{"formula": "SnGe2C4Si", "sg": "No. 82", "xc": "PET-OMAD-S (machine-learned potential)", "cell volume [Å³]": 198.0, "number of formula units Z": 2}
{"formula": "NaY4C3", "sg": "No. 194", "xc": "r²SCAN", "conventional cell volume (Z = 2) [Å³]": 355.0, "volume per atom [Å³]": 22.19}
{"formula": "V2O3", "sg": "No. 12", "xc": "GGA-PBEsol", "unit cell volume [Å³]": 184.0, "number of atoms in the cell": 20}
{"formula": "GdRu3Si2", "sg": "No. 191", "xc": "MACE-MPA-0 (machine-learned potential)", "volume of the conventional unit cell (Z = 1) [Å³]": 98.75, "volume per atom [Å³]": 16.46}
{"formula": "Ti2VMoSi4", "sg": "No. 25", "xc": "r²SCAN", "cell volume [Å³]": 114.4, "number of formula units Z": 1}
{"formula": "La3NiSi3", "sg": "No. 44", "xc": "r²SCAN", "unit-cell volume (14 atoms) [Å³]": 329.6}
{"formula": "GdNiO2", "sg": "No. 12", "xc": "r2SCAN+U", "conventional cell volume (Z = 2) [Å³]": 128.5}
{"formula": "3R-WS2", "sg": "R3m", "xc": "GFN1-xTB (tight binding)", "remark": "doubtful: it relaxed to a cell whose proportions differ from the given one's by over 8%", "unit cell volume (hexagonal axes) [Å³]": 152.5, "number of formula units Z": 3}